HSE predicts that Mg7Cd8Zn16SnTe32 (P-42m) has a volume of the conventional unit cell (Z = 1) of 2051 Å³.
r²SCAN predicts that Mn2CoPd2 (I4/mmm) has a unit-cell volume of 138.0 Å³ and a number of atoms in the cell of 10.
r²SCAN predicts that Pb2TeO5 (C2/c) has a unit cell volume of 475.2 Å³ and a number of atoms in the cell of 32.
r²SCAN gives Zr2TaSi2 (P4/mbm) a volume of the unit cell of 176.2 Å³ and a number of formula units Z of 2.
r2SCAN+rVV10 predicts that Cu3Co4Ge2 (P-3m1) has a unit cell volume of 102.0 Å³, a number of formula units Z of 1 and a volume per atom of 11.34 Å³.
HSE predicts that In2Al3Sb5 (Imm2) has a unit cell volume of 629.5 Å³, a number of atoms in the cell of 20 and a volume per atom of 31.48 Å³.
GGA-PBEsol gives V2PtC (R3m) a volume of the unit cell (hexagonal axes) of 138.0 Å³, a number of formula units Z of 3 and a volume per atom of 11.50 Å³.
HSE predicts that LaRu2Ge2N (Fmmm) has a unit cell volume (Z = 4) of 414.3 Å³ and a volume per atom of 17.26 Å³.
vdW-DF2 gives Be2Hg6S5Se3 (P3m1) a volume of the unit cell (16 atoms) of 434.7 Å³.
r²SCAN gives SrCa(O2)(OH)2 (P2/m) a unit-cell volume of 202.7 Å³, a number of formula units Z of 2 and a volume per atom of 12.67 Å³.
HSE predicts that AgIn2AsS2 (I-4m2) has a volume of the conventional unit cell (12 atoms) of 312.4 Å³.
r²SCAN gives BiSbNb2O8 (I-4) a cell volume V (Z = 2) of 313.0 Å³.